DFT results

| Crystal | Symmetry | Functional | Result |
|---|---|---|---|
| Cd5PbSSe5 | R3 | DFT-HSE06 | cell volume (hexagonal axes, Z = 3) 1078 Å³ |
| Sn2MoS3Te3 | P3m1 | r2SCAN+rVV10 | cell volume (9 atoms) 230.0 Å³ |
| MnAs$_2$F$_{12}$ | P$\bar{1}$ | rVV10 | cell volume (15 atoms) 193.5 Å³; volume per atom 12.90 Å³ |
| niccolite (nickel arsenide) | - | DFT-PBE | cell volume 58.18 Å³; number of formula units Z 2 |
| NaEuS$_2$ | R$\bar{3}$m | DFT-PBEsol | cell volume (hexagonal axes, Z = 3) 275.8 Å³ |
| Rb$_2$PbS$_2$ | P2$_1$/c | r2SCANh | cell volume 717.4 Å³; number of atoms in the cell 20; volume per atom 35.87 Å³ |
| luzonite-type InGa$_3$P$_4$ | - | DFT-PBEsol | cell volume 170.7 Å³; number of formula units Z 1; volume per atom 21.34 Å³ |
| yttria | C2/m | PET-MAD-S 1.6 (machine-learned potential) | cell volume 135.9 Å³; number of atoms in the cell 10 |
| SiGe | P63/mmc | PET-MAD-S 1.6 (machine-learned potential) | cell volume 70.96 Å³; number of formula units Z 2 |
| magnesium cyanamide | I$\bar{4}$2d | DFT-PBE | cell volume (16 atoms) 124.5 Å³ |
| WMo$_2$N$_6$ | R32 | DFT-r2SCAN | cell volume (hexagonal axes) 255.7 Å³; number of atoms in the cell 27 |
| RbCsIn$_2$Se$_4$ | P$\bar{6}$m2 | DFT-r2SCAN | cell volume (8 atoms) 237.9 Å³ |
| HfZrCrMo$_3$ | R3m | DFT-HSE06 | cell volume (hexagonal axes) 308.1 Å³; number of atoms in the cell 18 |
| Na$_2$CdSnCl$_6$ | R3 | WC | cell volume (hexagonal axes) 771.8 Å³; number of formula units Z 3 |
| CsScCdF$_6$ | P312 | PET-MAD-S 1.6 (machine-learned potential) | cell volume 182.3 Å³; number of atoms in the cell 9 |
| PtAl4 | Ccce | DFT-PBEsol | cell volume (Z = 4) 347.9 Å³ |
| GaSeBr | Pmn21 | HSE06+D3 | cell volume (6 atoms) 160.1 Å³; volume per atom 26.68 Å³ |
| sodium trihydrogen selenite | P2$_1$/c | revTPSS | cell volume (Z = 2) 307.9 Å³; volume per atom 12.83 Å³ |
| L21 ScPt$_2$In | - | DFT-PBE | cell volume (16 atoms) 287.4 Å³; volume per atom 17.96 Å³ |
| Mn$_2$Au$_4$Zn$_3$ | C2/m | DFT-r2SCAN | cell volume (18 atoms) 285.8 Å³ |
| GeBi$_4$Te$_7$ | P$\bar{3}$m1 | rVV10 | cell volume 417.2 Å³; number of atoms in the cell 12; volume per atom 34.77 Å³ |
| hcp palladium | P6$_3$/mmc | MS2 | cell volume 29.32 Å³; number of atoms in the cell 2; volume per atom 14.66 Å³ |
| Sc$_7$Ni$_2$Te$_2$ | Imm2 | DFT-r2SCAN | cell volume 473.9 Å³; number of atoms in the cell 22 |
| RbK2Tl3Cl6 | C2/m, #12 | r2SCAN+rVV10 | cell volume 769.9 Å³; number of atoms in the cell 24; volume per atom 32.08 Å³ |
| magnesium indium selenide | P$\bar{4}$2m | DFT-PBEsol | cell volume (Z = 1) 194.8 Å³ |
| Ba2Ag | I4/mcm | DFT-HSE06 | cell volume 552.5 Å³; number of formula units Z 4; volume per atom 46.04 Å³ |
| SrPdRuGe$_2$ | I$\bar{4}$m2 | PET-MAD-S 1.6 (machine-learned potential) | cell volume (10 atoms) 194.3 Å³ |
| Mg$_2$Pt | I4/mcm | DFT-PBEsol | cell volume (12 atoms) 223.3 Å³ |
| Sc$_2$IrCuAl$_4$ | Pm | SevenNet-l3i5 (machine-learned potential) | cell volume 134.8 Å³; number of atoms in the cell 8; volume per atom 16.85 Å³ |
| TiV$_2$ | P$\bar{3}$m1 | DFT-r2SCAN | cell volume 45.33 Å³; number of formula units Z 1 |
| LaSnO | P4/nmm | DFT-r2SCAN | cell volume (Z = 2) 140.7 Å³ |
| Cd$_3$InGa$_2$Sb$_3$S$_3$ | Cm | DFT-HSE06 | cell volume 678.9 Å³; number of formula units Z 2; volume per atom 28.29 Å³ |